With DFT (r2SCAN), we obtain for CsAuClF2 in C2/m a heat of formation of -1.71 eV atom⁻¹.
With LAK, we obtain for DyNiSb in F-43m a heat of formation of -0.87 eV atom⁻¹.